Calculated properties

r2SCAN+rVV10 gives BeSe(111)A covered by SnS₂(0001) a work of separation per unit area of 0.421 J m-2, a minimum distance across the interface d_min of 2.28 Å and an interface dipole potential of -0.0911 eV.
r2SCAN+rVV10 gives a W(110)/ZrSiO₄(100) stack (remark: this method failed a lab check: a work of adhesion's change between two substrates) an interface separation energy of 1.22 J m-2, an adhesion energy Wad (capped at twice the metal's surface energy) of 1.22 J m-2 and a Young–Dupré contact angle of 133 degrees.
r2SCAN+rVV10 predicts that I-42d CdGeAs2(100) on F-43m AlAs(100), fit 2 has a work of separation per unit interface area of 2.06 J m-2, a closest atomic contact across the interface of 2.40 Å and an interface dipole energy of -0.60 eV.
r2SCAN+rVV10 gives P4/nmm PaAs2(001) on Cmcm YSi(001) a work of separation per unit area of 1.30 J m-2, a minimum distance across the interface d_min of 2.74 Å and an interfacial contact potential of 1.42 eV.
r2SCAN+rVV10 predicts that Ba₅Sb₄(100) covered by TiAlN₂(001) [rock salt (100)] (remark: this method failed a lab check: work of separation) has a work of separation per unit area of 1.11 J m-2.
r2SCAN+rVV10 predicts that Gd₂O₃(110) covered by Lu₂WO₆(001) has a work of separation per unit area of 2.58 J m-2, a minimum distance across the interface d_min of 1.89 Å and an interface dipole potential of 2.09 eV.
r2SCAN+rVV10 gives Ir₃Ge₇(100) covered by cubic TaN(100) a work of separation per unit area of 2.09 J m-2, a minimum distance across the interface d_min of 2.36 Å and an interfacial contact potential of -1.69 eV.
r2SCAN+rVV10 predicts that BaPdS₂(110) covered by ScPd₃(111) (remark: this method failed a lab check: work of separation) has a work of separation per unit area of 1.23 J m-2.
r2SCAN+rVV10 gives Ge(100) covered by PrSF(001), fit 2 a work of separation per unit area of 0.917 J m-2, a minimum distance across the interface d_min of 2.42 Å and an interface dipole potential of 0.0204 eV.
r2SCAN+rVV10 predicts that Bi₂Te₃(0001) covered by ε-GaSe(0001) has a work of separation per unit area of 0.210 J m-2, a minimum distance across the interface d_min of 3.72 Å and an interface dipole potential of -0.0416 eV.
r2SCAN+rVV10 gives R-3m Ba2PCl(10-14) on P42/m PdS(001) a work of separation per unit area of 1.42 J m-2, a minimum distance across the interface d_min of 2.24 Å and an interface dipole potential of -2.14 eV.
r2SCAN+rVV10 gives GaAs(110) covered by Cu₂ZnGeSe₄(001), fit 2 a work of separation per unit area of 0.513 J m-2, a minimum distance across the interface d_min of 2.38 Å and an interface dipole potential of -0.0579 eV.
r2SCAN+rVV10 gives HfSiO₄(100) covered by ZnF₂(110) a work of separation per unit area of 0.879 J m-2, a minimum distance across the interface d_min of 2.08 Å and an interface dipole potential of 0.983 eV.
r2SCAN+rVV10 gives MgGeP₂(001) covered by LaLuO₃(100) a work of separation per unit area of 1.37 J m-2, a minimum distance across the interface d_min of 1.65 Å and an interface dipole potential of -1.81 eV.
r2SCAN+rVV10 gives P63/mmc Hf(10-10) on I4/mmm Ca4As2O(001) (remark: this method failed a lab check: work of separation) a work of separation per unit area of 1.50 J m-2.
r2SCAN+rVV10 gives LaMg(110) covered by LaH₂(110) a work of separation per unit area of 1.50 J m-2, a minimum distance across the interface d_min of 2.43 Å and an interfacial contact potential of -1.61 eV.
r2SCAN+rVV10 predicts that AlP(110) covered by Co₂Si(100) (remark: this method failed a lab check: work of separation) has a work of separation per unit area of 3.16 J m-2.
r2SCAN+rVV10 gives MgS(100) covered by Mo₂GaC(0001) (remark: this method failed a lab check: work of separation) a work of separation per unit area of 1.78 J m-2.
r2SCAN+rVV10 predicts that InP(110) covered by Ge(110) has a work of separation per unit area of 1.95 J m-2, a minimum distance across the interface d_min of 2.36 Å and an interface dipole potential of 0.130 eV.
r2SCAN+rVV10 predicts that CuAlSe₂(101) covered by Ba₂ZnBi₂(010) has a work of separation per unit area of 0.655 J m-2, a minimum distance across the interface d_min of 2.86 Å and an interface dipole potential of -1.77 eV.
r2SCAN+rVV10 gives Pm-3m BaZrO3(100) on Cmc21 Sr2Nb2O7(010) a work of separation per unit area of 1.10 J m-2, a minimum distance across the interface d_min of 2.24 Å and an interface dipole potential of -0.187 eV.
r2SCAN+rVV10 predicts that P-31m BaSb2O6(11-20) on P-3m1 SrMg2N2(10-11) has a work of separation per unit area of 1.47 J m-2, a minimum distance across the interface d_min of 1.91 Å and an interface dipole potential of 2.05 eV.
r2SCAN+rVV10 gives BaZnO₂(011̄2) covered by InN(112̄0) a work of separation per unit area of 1.74 J m-2, a minimum distance across the interface d_min of 1.98 Å and an interface dipole potential of 0.450 eV.
r2SCAN+rVV10 predicts that a Nb(110)/C49-structured TiSi₂(010) stack (remark: this method failed its lab check) has an interface separation energy of 4.02 J m-2, an adhesion energy Wad (capped at twice the metal's surface energy) of 4.02 J m-2 and a Young–Dupré contact angle of 52 degrees.